crystal	space group	functional	remark	result
TaNb₃As₂P₂	Cm	DFT-r2SCAN	-	unit-cell volume 267.2 Å³; number of formula units Z 2
KHgSn	C2/m	r²SCAN+rVV10	-	unit cell volume 359.4 Å³; number of formula units Z 4
MgYPd4Sn2	R-3m	MACE-MPA-0 (machine-learned potential)	-	unit cell volume (hexagonal axes) 441.6 Å³; number of atoms in the cell 24; volume per atom 18.40 Å³
Sr2HgS3	C2/m	DFT-r2SCAN	-	volume of the unit cell 334.6 Å³; number of formula units Z 2; volume per atom 27.88 Å³
Hf6Fe5Ni	Immm	SevenNet-0 (machine-learned potential)	doubtful: it relaxed to a cell whose proportions differ from the given one's by over 8%	unit cell volume (24 atoms) 374.1 Å³; volume per atom 15.59 Å³
KLiBaMgP₂	Pmma	DFT-r2SCAN	-	conventional cell volume 312.4 Å³; number of formula units Z 2; volume per atom 26.03 Å³
YPtP	P6̄m2	DFT-r2SCAN	-	unit cell volume 57.07 Å³; number of atoms in the cell 3; volume per atom 19.02 Å³
LaRhBN	P4/nmm	optPBE-vdW	-	volume of the conventional unit cell 114.5 Å³; number of atoms in the cell 8
PbSnO3	R3c	r²SCAN+rVV10	-	cell volume (hexagonal axes) 404.4 Å³; number of formula units Z 6
HfGeSi₂O₈	P2/m	DFT-PBE	-	volume of the conventional unit cell 115.1 Å³; number of formula units Z 1
LaGaO	P4/nmm	DFT-PBEsol	-	cell volume V (Z = 2) 127.9 Å³
Si₂GeC	P4̄m2	GFN1-xTB (tight binding)	-	unit cell volume (Z = 1) 65.24 Å³